First-principles data

HSE06 gives SrBaICl$_3$ (space group #160) (remark: doubtful: the cell and its end members may not have kept one structure) an energy relative to the composition-weighted average of BaSrCl$_4$ and BaSrI$_4$ in their R-3m forms of 11.58 meV/atom.